Computed values

Compound  Space group  System  Functional  Remark  Result
Lu₄Hf₃O₁₂  P1̄  -  r2SCAN  -  isochoric heat capacity CV at T = 50 K 68 J/(mol K); isochoric heat capacity CV at T = 100 K 163 J/(mol K); isochoric heat capacity CV at T = 200 K 298 J/(mol K); isochoric heat capacity CV at T = 298 K 370 J/(mol K); isochoric heat capacity CV at T = 600 K 443 J/(mol K); isochoric heat capacity CV at T = 1000 K 462 J/(mol K)
Zr₃PdPt₂InAl₂  Amm2  -  r2SCAN  -  energy above the hull (EAH) 10 meV/atom; cohesive energy Ec 5.66 eV atom⁻¹; density of states at the Fermi energy 0.26 per eV per atom; unenhanced Sommerfeld coefficient γ 5.40 mJ/(mol K²); density ρ 9.46 g/cm3; spin-orbit-corrected formation energy per atom -0.977 eV atom⁻¹
SiO₂-Na₂O-ZrO₂-TiO₂ glass (molar ratio 60.9:14.9:13.8:10.3)  -  -  r2SCAN+rVV10  a learned potential made the glass  vibrational entropy at 300 K 2.09 k_B per atom; zero-point vibrational energy (ZPVE) 87.4 meV/atom
CaFe2O4-type BaGd₂O₄  -  temperature: 900  self-consistent phonons (a learned potential corrected by r2SCAN, on DFT's structure as the potential relaxed it when warm)  -  SCPH vibrational entropy S_vib at 900 K (r2SCAN-corrected potential) 364.7 J/(mol K); minimum T with no imaginary phonon modes (SCPH + r²SCAN-corrected MLIP) 0.0 K; degree of anharmonicity σ at 900 K from SCPH with a machine-learned potential corrected to r2SCAN, neglecting zero-point vibrations 0.37